{"formula": "Mg2Cd3TeS4", "sg": "I-4m2", "case": "(001) surface, ending in half a plane of Te over Cd, from the bulk band edges", "xc": "r2SCAN+rVV10", "surface ionization energy [eV]": 6.33}
{"formula": "K2BaThS4", "sg": "P2/m", "xc": "r2SCAN+rVV10", "nearest neighbours (Th–S) [Å]": 2.76, "nearest neighbours (Ba–S) [Å]": 3.09, "nearest neighbours (K–S) [Å]": 3.15}
{"formula": "BaAgAuGa2", "sg": "Imm2", "xc": "r²SCAN", "states at the Fermi level [per eV per atom]": 0.34}
{"formula": "BiIn2S4", "sg": "Imma", "case": "S 2p core level, reference: 2H-TaS2, in space group 194", "xc": "r²SCAN", "binding energy from the Fermi level [eV]": 161.93, "binding energy shift [eV]": 1.12, "initial state part of the shift [eV]": 1.35, "screening part of the shift [eV]": -0.23}
{"formula": "Mg₅SeS₄", "sg": "I4/mmm", "case": "electrons in the conduction band", "xc": "r2SCAN+SOC", "highest power factor over relaxation time (300 K) [×10¹⁰ W/(m K² s)]": 7.2, "highest power factor over relaxation time (900 K) [×10¹⁰ W/(m K² s)]": 35}
{"formula": "RbGeO", "sg": "I4/mmm", "case": "under 3 GPa", "xc": "optB88-vdW", "density of states within about 0.2 eV of the Fermi level [states/eV per atom]": 0.219}
{"formula": "Pd₂Ge (101̄0)/titanium monosilicide (001) interface", "xc": "r2SCAN+rVV10", "work of separation [J/m²]": 3.74, "shortest distance across [Å]": 2.34, "contact potential [eV]": 0.639}
{"formula": "Pt₅Ag", "sg": "P4/mmm", "xc": "r²SCAN", "remark": "the magnetic order is undecided", "largest atomic moment [μB]": 0.23, "magnetisation [T]": 0.09, "size of the spin polarisation at Fermi level [%]": 8, "lead of parallel spins over the best other order [meV per magnetic atom]": 1}